Computed values

| Crystal | Space group | Functional | Result |
|---|---|---|---|
| La3N2Cl3 | Cmcm, orthorhombic | r2SCAN+rVV10 | unit-cell volume (Z = 4) 713.3 Å³ |
| Y2InGaC2O2 | P3m1 | DFT (PBEsol) | unit-cell volume 115.3 Å³; number of atoms in the cell 8; volume per atom 14.41 Å³ |